First-principles data

r²SCAN gives intermetallic LaTh2 (P4/nmm, no. 129) a cell volume of 201.1 Å³ and a number of atoms in the cell of 6.